GGA-PBE gives Ge3Sn (P-3m1) a unit cell volume of 215.2 Å³ and a number of formula units Z of 2.

r²SCAN gives Ba3Lu2O5Se (P4/mmm) a volume of the unit cell (Z = 1) of 215.4 Å³.

GGA-PBEsol predicts that Cu4C4N4TeSeS2 (Cm) has a volume of the conventional unit cell of 597.0 Å³ and a number of formula units Z of 2.

MS0 predicts that Ti4GaS8 (F-43m) has a unit cell volume of 994.0 Å³ and a number of atoms in the cell of 52.

DFT-LDA predicts that HfMn2P2 (I4/mmm) has a unit cell volume of 125.1 Å³ and a number of atoms in the cell of 10.

r²SCAN predicts that SrNiAuP (strontium nickel gold phosphide) (P4/nmm) has a unit cell volume of 159.8 Å³ and a number of formula units Z of 2.

r²SCAN+D3(BJ) predicts that sphalerite-type CdTe has a conventional cell volume (Z = 4) of 275.0 Å³ and a volume per atom of 34.37 Å³.

GGA-PBE gives CsAgTe (cesium silver telluride) (P6_3/mmc) a unit-cell volume of 233.3 Å³ and a number of atoms in the cell of 6.

GGA-PBE predicts that cubic perovskite KNbO3 has a volume of the unit cell (5 atoms) of 65.30 Å³ and a volume per atom of 13.06 Å³.

SevenNet-0 (machine-learned potential) predicts that AlB2P3 (P3m1) has a unit cell volume of 85.94 Å³, a number of atoms in the cell of 6 and a volume per atom of 14.32 Å³.

r²SCAN predicts that cubic CsGeI3 (Pm-3m) has a unit-cell volume of 211.8 Å³ and a number of formula units Z of 1.

optB88-vdW gives ReW3Se7Te (P3m1) a unit-cell volume of 259.4 Å³, a number of formula units Z of 1 and a volume per atom of 21.62 Å³.

r²SCAN+rVV10 gives intermetallic Ca8In3 (P-1) a volume of the unit cell (22 atoms) of 723.1 Å³ and a volume per atom of 32.87 Å³.

GGA-PBEsol gives MgCdInBi (Pmmm) a unit-cell volume of 99.14 Å³, a number of formula units Z of 1 and a volume per atom of 24.78 Å³.

GGA-PBEsol gives intermetallic Y3Ru (Pnma) a volume of the unit cell of 410.3 Å³, a number of formula units Z of 4 and a volume per atom of 25.64 Å³.

rVV10 predicts that CuSCO3F3 (R-3) has a volume of the conventional unit cell (hexagonal axes, 54 atoms) of 686.3 Å³.

r²SCAN gives B19 WIr (Pmma) a unit cell volume of 59.44 Å³ and a number of atoms in the cell of 4.

GGA-PBE predicts that monoclinic Li2ZrO3 (C2/c) has a cell volume V (24 atoms) of 249.1 Å³ and a volume per atom of 10.38 Å³.

r²SCAN+rVV10 gives Mg2In4AlZnSn4 (I222) a volume of the unit cell (24 atoms) of 585.2 Å³ and a volume per atom of 24.39 Å³.

r²SCAN gives KSc(CO3)2 (R-3m) a unit cell volume (hexagonal axes) of 382.5 Å³ and a number of atoms in the cell of 30.

r²SCAN predicts that intermetallic Ca3Au4Ga7 (Immm) has a unit cell volume of 553.6 Å³ and a number of atoms in the cell of 28.

GGA-PBEsol gives intermetallic PtPdAgGa (Cmm2) a unit cell volume (8 atoms) of 119.7 Å³.

r²SCAN+rVV10 predicts that CsSr2Cl5 (I4/mcm) has a cell volume V of 946.6 Å³, a number of formula units Z of 4 and a volume per atom of 29.58 Å³.

r²SCAN+D3(BJ) gives C2H16B9N (P2_1) (remark: doubtful: the cell isn't fully relaxed) a cell volume V (Z = 2) of 468.4 Å³ and a volume per atom of 8.364 Å³.

GGA-PBEsol gives Ba8Sr7Bi8In8IrO48 (P1) a cell volume of 1190 Å³ and a number of formula units Z of 1.

r²SCAN+rVV10 predicts that BaCrSb (barium chromium antimonide) (P4/nmm) has a conventional cell volume of 180.3 Å³, a number of formula units Z of 2 and a volume per atom of 30.05 Å³.

EAM (force field) predicts that intermetallic CuZr (Cm) (remark: doubtful: it relaxed to a cell whose proportions differ from the given one's by over 8%) has a unit cell volume of 291.0 Å³, a number of atoms in the cell of 16 and a volume per atom of 18.18 Å³.

r²SCAN+rVV10 gives RbKCuVSe4 (F222) a unit cell volume (Z = 8) of 1773 Å³.

SevenNet-l3i5 (machine-learned potential) predicts that Mn2RuInN (manganese ruthenium indium nitride) (P4/mmm) has a unit cell volume (Z = 1) of 65.26 Å³ and a volume per atom of 13.05 Å³.

r²SCAN gives intermetallic RhCuAl2 (Cmme) a cell volume V of 210.9 Å³, a number of atoms in the cell of 16 and a volume per atom of 13.18 Å³.

r²SCAN gives intermetallic InGa2 (Fd-3m) a conventional cell volume (24 atoms) of 504.7 Å³ and a volume per atom of 21.03 Å³.

r²SCAN predicts that La2ZnSnO6 (R-3) has a volume of the unit cell (hexagonal axes, 30 atoms) of 391.2 Å³.